Calculated properties

crystal & symmetry & method & result \\
\hline
Al4NiCo5Mo2 & I4/mmm & r²SCAN & unit-cell volume (24 atoms) 282.6 Å³ \\
antifluorite K2O & Fm-3m & r²SCAN & unit-cell volume 257.9 Å³; number of atoms in the cell 12 \\
Sc3Te & Cmcm & r²SCAN & unit-cell volume (Z = 4) 380.8 Å³ \\
Ca5(PO4)3Br & P63/m & r²SCAN & unit-cell volume (42 atoms) 557.3 Å³ \\
CoPt2AuGe2 & P-6m2 & LDA & unit-cell volume (6 atoms) 86.05 Å³ \\
Al2BAs3 & P3m1 & r²SCAN & unit-cell volume (Z = 1) 119.4 Å³ \\
BaNa2O2 & P-3m1 & MACE-MPA-0 (machine-learned potential) & unit-cell volume (5 atoms) 86.97 Å³ \\
Ni4Co2FeMn & Pmm2 & MEAM (force field) & unit-cell volume (Z = 1) 90.22 Å³ \\
MgMn3Se2Te2 & P3m1 & PBEsol & unit-cell volume (8 atoms) 225.0 Å³ \\
K6Co3Br14 & P3 & r2SCAN+U+rVV10 & unit-cell volume (23 atoms) 734.6 Å³ \\
TiLaNO2 & I2_12_12_1 & PBE & unit-cell volume 250.9 Å³; number of formula units Z 4 \\
Cd3SSe2 & P6_3mc & Stillinger-Weber (force field) & unit-cell volume (12 atoms) 320.5 Å³ \\
Zn2FeScO5 & P2/m & r2SCAN+U & unit-cell volume 417.2 Å³; number of atoms in the cell 36; volume per atom 11.59 Å³ \\
ErNiSn4 & Cmmm & PBE & unit-cell volume (Z = 4) 561.6 Å³ \\
Bi5Sn3Tb & P4/mmm & r2SCAN+rVV10 & unit-cell volume 280.0 Å³; number of formula units Z 1 \\
ScYCl3 & C2/m & r²SCAN & unit-cell volume (Z = 4) 510.4 Å³ \\